DFT results

| Formula | Space group | System | experiment | Theory | Remark | Result |
|---|---|---|---|---|---|---|
| Sm | Fm-3m | - | Sm (R-3m): heat capacity 30 J/(mol K) | r2SCAN, quasi-harmonic to first order, at constant pressure, with the electrons' part, if any | - | r2SCAN-calculated heat capacity Cp at 300 K 25.7 J/(mol K) |
| MgTi2Pd8 | C2/m | - | - | r²SCAN | - | energy above the ground-state hull 80 meV/atom; cohesive energy E_c 4.55 eV atom⁻¹; electronic DOS g(E_F) 0.62 per eV per atom; bare Sommerfeld coefficient 16.2 mJ/(mol K²); density 9.66 g/cm³ |
| Sc2Fe3Si | P63/mmc | - | - | PBEsol+DMFT | - | electronic specific-heat coefficient γ 97.68 mJ/(mol K²) |
| Ca2PdNiAs4 | Pm | - | - | PBEsol+DMFT | - | electronic specific-heat coefficient γ 8.152 mJ/(mol K²) |
| NbZn4 | R-3m | lattice parameters set to NbAu4 values | - | PBEsol+DMFT | - | electronic specific-heat coefficient γ 8.025 mJ/(mol K²) |
| TiSnO4 | I41md | - | - | r²SCAN | - | molar heat capacity at constant volume at 50 K 12.6 J/(mol K); molar heat capacity at constant volume at 100 K 40.2 J/(mol K); molar heat capacity at constant volume at 200 K 85.8 J/(mol K); molar heat capacity at constant volume at 298 K 111.6 J/(mol K); molar heat capacity at constant volume at 600 K 138.0 J/(mol K); molar heat capacity at constant volume at 1000 K 145.2 J/(mol K) |
| ordered Sn0.2Si0.8C | I-4 | - | - | r²SCAN | - | frequency of the lowest Γ-point optical mode (negative values denote imaginary frequencies) 233.1 cm-1; direction-averaged CLTE at 300 K 2.689 10⁻⁶/K; mean Gruneisen parameter ⟨γ⟩ (300 K) 0.786; molar heat capacity at constant pressure and 300 K 28.86 J/(mol K); absolute entropy at 298.15 K 20.38 J/(mol K) |
| ZrTi5O3 | P31m | - | - | PBEsol+DMFT | - | electronic specific-heat coefficient γ 9.090 mJ/(mol K²) |
| YFe2Ge2 | I4/mmm | - | - | r²SCAN | - | molar heat capacity at constant volume at 50 K 30.0 J/(mol K); molar heat capacity at constant volume at 100 K 74.5 J/(mol K); molar heat capacity at constant volume at 200 K 107.5 J/(mol K); molar heat capacity at constant volume at 298 K 116.5 J/(mol K); molar heat capacity at constant volume at 600 K 122.5 J/(mol K); molar heat capacity at constant volume at 1000 K 124.0 J/(mol K) |
| CdPtF6 | R-3 | - | - | r²SCAN | - | molar heat capacity at constant volume at 50 K 43.2 J/(mol K); molar heat capacity at constant volume at 100 K 88.0 J/(mol K); molar heat capacity at constant volume at 200 K 140.0 J/(mol K); molar heat capacity at constant volume at 298 K 164.8 J/(mol K); molar heat capacity at constant volume at 600 K 188.8 J/(mol K); molar heat capacity at constant volume at 1000 K 196.0 J/(mol K) |
| U3Ni3Sn4 | I-43d | - | Sommerfeld coefficient 276 mJ/(mol K²) (Y3Au3Sb4 type) | r²SCAN | - | energy above the ground-state hull 0.0 meV/atom; cohesive energy E_c 4.70 eV atom⁻¹; electronic DOS g(E_F) 0.95 per eV per atom; bare Sommerfeld coefficient 22.5 mJ/(mol K²); density 10.78 g/cm³; DFT+SOC formation energy -0.372 eV atom⁻¹ |
| rock-salt sodium fluoride (NaF) | - | - | standard entropy 51.46 J/(mol K) (298.15 K) | PBEsol, harmonic | - | edge ratio ν_high/ν_low of the lowest-frequency vibrational band gap calculated with PBEsol (1 if no gap opens) 1; phonon zero-point energy (ZPE) with the PBEsol functional 40.6 meV/atom; harmonic lattice entropy at 298 K from PBEsol phonons 52.0 J/(mol K) |
| Ni2BeSi | Fm-3m | - | - | r2SCAN, harmonic, at constant volume | - | C_V(298 K) from r2SCAN harmonic phonons 84.8 J/(mol K) |
| CuSe6F2 | P-1 | - | - | r2SCAN+rVV10 | - | molar heat capacity at constant volume at 50 K 88.2 J/(mol K); molar heat capacity at constant volume at 100 K 149.4 J/(mol K); molar heat capacity at constant volume at 200 K 194.4 J/(mol K); molar heat capacity at constant volume at 298 K 208.8 J/(mol K); molar heat capacity at constant volume at 600 K 220.5 J/(mol K); molar heat capacity at constant volume at 1000 K 223.2 J/(mol K) |
| YMgPt2 | P4/mmm | - | - | r²SCAN | - | energy above the ground-state hull 100 meV/atom; cohesive energy E_c 5.33 eV atom⁻¹; electronic DOS g(E_F) 0.37 per eV per atom; bare Sommerfeld coefficient 3.52 mJ/(mol K²); density 11.21 g/cm³; DFT+SOC formation energy -0.986 eV atom⁻¹ |
| In2HfGeTe6 | P-3 | - | - | PET-MAD, harmonic, on a structure that the potential relaxed and DFT didn't | - | upper edge divided by lower edge of the lowest-frequency gap in the phonon spectrum computed with a machine-learning force field (1 without a gap) 1.19; MLIP zero-point energy E_ZPE 20.4 meV/atom; harmonic lattice entropy at 298 K from ML force field phonons 452 J/(mol K) |
| amorphous Ta2O5–SiO2–TeO2 (37 mol% Ta2O5, 13.7 mol% SiO2, 49.3 mol% TeO2) | - | - | - | r2SCAN+rVV10 | a learned potential made the glass | vibrational entropy at 300 K 2.51 k_B per atom; energy of zero-point motion 71.5 meV/atom |
| 3C-SiC | F-43m | - | linear thermal expansion coefficient 4.2 10⁻⁶/K (3C), heat capacity 27.6 J/(mol K) (β, 298 K, whisker), standard entropy 16.6 J/(mol K) (β, cubic); SiC (phase not stated): Grüneisen parameter 0.76 (high-temperature value, thermal expansion) | PET-OMAD-S (machine-learned potential) | - | direction-averaged CLTE at 300 K 2.385 10⁻⁶/K; mean Gruneisen parameter ⟨γ⟩ (300 K) 0.692; molar heat capacity at constant pressure and 300 K 27.46 J/(mol K); absolute entropy at 298.15 K 17.424 J/(mol K) |
| Nd3Ag4Sn4 | Immm | - | - | r²SCAN | 4f levels left out | energy above the ground-state hull 0.0 meV/atom; electronic DOS g(E_F) 0.20 per eV per atom; bare Sommerfeld coefficient 5.3 mJ/(mol K²); density 8.31 g/cm³; DFT+SOC formation energy -0.608 eV atom⁻¹ |
| Mn5Pt | Cmmm | - | - | PBEsol+DMFT | - | electronic specific-heat coefficient γ 67.98 mJ/(mol K²) |
| CsFe3(SeO3)2F6 | P-3m1 | - | - | r2SCAN+U | - | vibrational entropy at 50 K 47 J/(mol K); vibrational entropy at 100 K 137 J/(mol K); vibrational entropy at 200 K 304 J/(mol K); vibrational entropy at 298 K 437 J/(mol K); vibrational entropy at 600 K 713 J/(mol K); vibrational entropy at 1000 K 932 J/(mol K) |
| platinum (Pt) | - | element: Pt | standard entropy 41.5 J/(mol K) (fcc, 298 K) | PBEsol, harmonic | - | harmonic lattice entropy at 298 K from PBEsol phonons 40.2 J/(mol K); average Pt vibrational frequency (PBEsol) 122 cm-1; PBEsol ⟨F⟩ of Pt 191 N/m; PBEsol rms displacement of Pt along one axis at 0 K 0.02887 Å; PBEsol rms displacement of Pt along one axis at 298 K 0.069 Å |
| Na3ReBr8 | C222 | - | - | r2SCAN+rVV10 | - | energy above the ground-state hull 80 meV/atom; cohesive energy E_c 2.94 eV atom⁻¹; electronic DOS g(E_F) 0.37 per eV per atom; bare Sommerfeld coefficient 10.3 mJ/(mol K²); density 4.18 g/cm³; DFT+SOC formation energy -0.994 eV atom⁻¹ |
| Pd2ZnAl2 | P4/mbm | - | - | r²SCAN | - | energy above the ground-state hull 92 meV/atom; cohesive energy E_c 4.03 eV atom⁻¹; electronic DOS g(E_F) 0.17 per eV per atom; bare Sommerfeld coefficient 2.00 mJ/(mol K²); density 7.31 g/cm³ |